With r2SCAN meta-GGA, we obtain for Cd2Zn3S2Se3 [Imm2] (uniaxial strain ∥ [010]: -2.25%) a lowest Γ-point phonon frequency excluding acoustic modes (imaginary reported as negative) of 32.44 cm^-1, an ε_∞ (isotropic average) of 6.142 and a n_∞ (orientational average) of 2.478.
Calculations on AuCuInGaTe4 [I-4] with DFT (PBEsol) yield a lowest Γ-point phonon frequency excluding acoustic modes (imaginary reported as negative) of 33.91 cm^-1.
With MACE-MPA-0 (machine-learned potential), we obtain for PbTe [P63/mmc] (under biaxial strain of +2.4% in the (11-20) plane, other dimensions fixed) a lowest Γ-point phonon frequency excluding acoustic modes (imaginary reported as negative) of -45.76 cm^-1.
Calculations on CS2 [P42/mnm] (at p = 1 GPa) with HSE06+D3 yield a lowest Γ-point phonon frequency excluding acoustic modes (imaginary reported as negative) of 53.38 cm^-1.